r2SCAN+U run on ZnFeP2O7 (space group P-1, no. 2) finished: largest sphere-integrated spin magnetic moment = 3.36 Bohr magnetons
r2SCAN+U shifted to the HSE06 gap run on NaTiCl2F2 (space group C2/c, no. 15) finished: static index of refraction (electronic only) = 1.64, high-frequency relative permittivity = 2.70, optical constant n at 589 nm = 1.67, birefringence Δn at long wavelengths = 0.060, 589 nm birefringence = 0.072, V_d = 33
r2SCAN+rVV10 run on I4/mmm Cs2HgO2 (101)/Fm-3m CaF2 (111) finished: work of separation = 0.16 J/m², minimum distance across the interface d_min = 3.04 Å, interfacial dipole = -0.54 eV
r2SCAN run on V3CrIr6 (space group P21/m, no. 11) finished: V 3d orbital occupancy per atom = 3.9, E_F-referenced center of mass of the occupied V 3d partial DOS = -2.09 eV, Cr 3d orbital occupancy per atom = 5.0, E_F-referenced center of mass of the occupied Cr 3d partial DOS = -2.21 eV, Ir 5d orbital occupancy per atom = 7.9, E_F-referenced center of mass of the occupied Ir 5d partial DOS = -3.58 eV